DFT results

r2SCAN+D3(BJ)-ATM run on Ga2Zn4Sc in No. 10 finished: density of states within about 0.4 eV of the Fermi level = 0.285 states/eV per atom
AM05 run on Al3Ni3PtCo in No. 6, neutral missing aluminum atom (site 2 of 3), 24-atom cell finished: density of states within about 0.4 eV of the Fermi level = 0.742 states/eV per atom
vdW-DF run on CuAl7 in P4/mmm, Au substituting for Cu, 1 in 4 (remark: doubtful) finished: density of states within about 0.4 eV of the Fermi level = 0.350 states/eV per atom
TM run on Pt2NiCoRu2V2 in No. 47, 2 + 2 superlattice finished: density of states within about 0.4 eV of the Fermi level = 0.875 states/eV per atom